Simulation summary

Q: What does r2SCAN give for a neutral selenium vacancy (VSe) (next to 1 Au and 3 Ni) in gold nickel selenide (AuNi5Se8) (F-43m, No. 216) (28 atoms per supercell)?
A: The mean outward shift of the defect site's first shell of neighbours is 0.138 Å and the largest shift of a host atom is 0.235 Å.

Task: estimate the r2SCAN+rVV10 and r2SCAN result for barium gallium tin selenide (Ba4Ga4SnSe12) (P-42_1c, No. 114).
Answer: strongest infrared line 225 cm-1, strongest infrared line's intensity 717 km/mol, total infrared intensity 3960 km/mol and highest polar longitudinal frequency 286 cm-1

Task: estimate the HSE06 result for lithium nickel phosphide (Li2NiP2) (P4/mbm, No. 127).
Answer: calculated band gap 0.00 eV

Task: estimate the HSE06 result for iron aluminum silicide (Fe5Al2Si) (Fmmm, No. 69) (remark: doubtful: it includes the strain energy of another functional's geometry).
Answer: energy of formation 0.21 eV/atom

Task: estimate the r2SCAN result for titanium tantalum molybdenum boride (Ti3Ta2MoB4) (Amm2, No. 38).
Answer: reflectance (450 nm) 49 %, reflectance (550 nm) 53 %, reflectance (633 nm) 54 % and reflectance (650 nm) 53 %

Q: What does r2SCAN give for RhAu2Zn8 (C2/m)?
A: The elastic constant (C46) is 7.8 GPa.

Q: What does r2SCAN give for lanthanum iron zirconium nitride (LaFeZr2N4) (Cmcm, No. 63)?
A: The field gradient Vzz (La) is -9.61 ×10²¹ V/m², the field gradient's asymmetry (La) is 0.78, the quadrupole coupling size (La) is 47.9 MHz, the highest NQR line (La) is 9.59 MHz, the field gradient Vzz (Fe) is 2.55 ×10²¹ V/m² and the field gradient's asymmetry (Fe) is 0.53.

Task: estimate the r2SCAN+rVV10 result for the (110) surface of gallium selenide (Ga2Se5) (I4/m, No. 87) (remark: may be polar).
Answer: surface energy 0.62 J/m2

Task: estimate the r2SCAN shifted to the HSE06 gap result for Na4CoIr3S8 (R-3m).
Answer: calculated onset above band gap 0.04 eV, onset of direct absorption at 10 per μm 2.41 eV, direct absorption at 589 nm 6.4 per μm and efficiency of an ideal solar cell 0.5 μm thick by direct absorption 26.9 %

Q: What does r2SCAN give for intermetallic Nb5VMo4 (P4/mmm, No. 123)?
A: The log moment slope with log volume is 7.71 and the hydrostatic bulk modulus is 190 GPa.

Q: What does PBEsol give for scandium titanium ruthenium boride (ScTiRu6B) (F-43m, No. 216)?
A: The energy of formation is -0.25 eV/atom.

Task: estimate the r2SCAN+rVV10 with HSE06 band edges result for I-42d MgGeP2(100) on P63/mmc K3Sb(10-10), fit 2.
Answer: valence offset (film less substrate) -0.530 eV and conduction offset (film less substrate) 0.687 eV

Q: What does r2SCAN+rVV10 with HSE06 band edges give for an antimony atom occupying a germanium lattice site (SbGe) in Ag1 Ge1 In1 Te4 (I-4, No. 82) (remark: further charges may be stable)?
A: The transition level above valence band (+1/0) is 0.75 eV and the transition level below conduction band (+1/0) is 0.60 eV.

Task: estimate the r2SCAN result for Ag2 Mg1 S4 Si1 (I-42m, No. 121).
Answer: density 3.80 g/cm³, energy above competing phases 29 meV/atom and cohesive energy 3.75 eV/atom

Task: estimate the r2SCAN result for intermetallic Ca2LaNi4Ga2 (C2/m, No. 12).
Answer: interband ε2 (0.5 eV) 75, interband ε2 (0.75 eV) 40, interband ε2 (1 eV) 28, interband ε2 (1.25 eV) 20, interband ε2 (1.5 eV) 18 and interband ε2 (2 eV) 15

Task: estimate the r2SCAN result for B4 Ba1 Bi2 O10 (P2_1/c, No. 14) (remark: without LO-TO splitting).
Answer: top optical phonon 1364 cm-1

Task: estimate the r2SCAN0 result for Hg5 S5 Te1 Zn1 (Cm, No. 8).
Answer: calculated smallest direct gap 1.412 eV

Task: estimate the LDA result for the (11-20) surface of VS (P-6m2) (9.3 Å film).
Answer: net moment 0.30 μB/atom

Task: estimate the r2SCAN result for zirconium zinc phosphide (Zr2ZnP) (Amm2, No. 38).
Answer: interband ε2 (0.5 eV) 47, interband ε2 (0.75 eV) 24, interband ε2 (1 eV) 20, interband ε2 (1.25 eV) 18, interband ε2 (1.5 eV) 20 and interband ε2 (2 eV) 15

Task: estimate the r2SCAN result for a film of TiIr3 on AlGaAs2(001).
Answer: interface energy 0.77 J/m²

Q: What does r2SCAN give for Ti4Sb3 (I-43d)?
A: The reflectance (450 nm) is 44 %, the reflectance (550 nm) is 42 %, the reflectance (633 nm) is 46 % and the reflectance (650 nm) is 46 %.

Q: What does PET-OMat-S (machine-learned potential) give for C5 Mo1 Si3 Ta1 (R3m, No. 160)?
A: The bulk modulus is 195 GPa.

Task: estimate the r2SCAN+rVV10 with HSE06 band edges result for Bi2OS2(001) with a LiBr(100) overlayer, lattice match 2.
Answer: valence offset (film less substrate) -1.56 eV and conduction offset (film less substrate) 3.63 eV

Q: What does r2SCAN give for yttrium zirconium sulfide (Y2ZrS5) (Pnma, No. 62)?
A: The electrons per atom (filled shells, Y 4d) is 1.8, the electrons per atom (filled shells, Zr 4d) is 2.6, the electrons per atom (filled shells, S 3p) is 4.7 and the band centre from the valence band top (filled shells, S 3p) is -2.52 eV.

Task: estimate the r2SCAN + SOC result for silver arsenide (Ag2As3) (C2/m, No. 12) (remark: The undoped crystal's own electrons and holes change the coefficient by 10 μV/K or more up to 10¹⁹ per cm³ at 600 K and up to 10²⁰ at 900 K, and the second set's often at heavier doping and lower temperature too. Those values, of which some even have their sign reversed, hang on the gap, and on giving electrons and holes the same relaxation time. r2SCAN usually makes a gap too narrow. HSE06 gives these bands a gap of 0.75 eV).
Answer: undoped Seebeck coefficient (best conducting, 300 K) -254 μV/K, undoped Seebeck coefficient (best conducting, 600 K) -165 μV/K, undoped Seebeck coefficient (best conducting, 900 K) -144 μV/K, undoped Seebeck coefficient (second, 300 K) -579 μV/K, undoped Seebeck coefficient (second, 600 K) -305 μV/K and undoped Seebeck coefficient (second, 900 K) -203 μV/K

Q: What does r2SCAN give for gallium niobate (Pnc2, No. 30)?
A: The lowest optical phonon at the zone centre (negative if imaginary) is 119.2 cm⁻¹, the mean lattice thermal conductivity at 300 K is 5.178 W/(m K) and the mean lattice thermal conductivity at 300 K with a single isotope of each element is 5.186 W/(m K).

Q: What does r2SCAN + SOC give for C11H15N3OS (P-1)?
A: The valence spin splitting is 0.00 meV, the valence spin splitting coefficient α is 0.00 eV Å, the conduction spin splitting is 0.00 meV and the conduction spin splitting coefficient α is 0.00 eV Å.

Task: estimate the LDA result for barium strontium oxide (Ba2SrO3) (C2/m, No. 12) (ordered, space group C2/m).
Answer: energy of formation -3.05 eV/atom

Q: What does PET-MAD-S 1.6 (machine-learned potential) give for ScAuS2 (P3m1)?
A: The energy of formation is -1.28 eV/atom.

Q: What does MACE-MPA-0 (machine-learned potential) give for PtNi3Ge2Si2 (Pm)?
A: The shear modulus (Hill average) is 63.89 GPa, the Young's modulus (Hill average) is 167.5 GPa, the Poisson's ratio (Hill average) is 0.311, the longitudinal speed of sound in a polycrystal is 5.176 km/s, the transverse speed of sound in a polycrystal is 2.713 km/s and the elastic Debye temperature is 377.6 K.

Task: estimate the r2SCAN shifted to the HSE06 gap result for O1 S2 Sm2 (P2_1/c, No. 14).
Answer: refractive index at 589 nm (at 41° from a) 2.43, refractive index at 589 nm (along b) 2.51 and refractive index at 589 nm (at 32° from c) 2.51

Q: What does r2SCAN give for Sc2HfZn3 (P-3m1)?
A: The nearest neighbours (Sc–Zn) is 2.86 Å and the nearest neighbours (Hf–Zn) is 2.87 Å.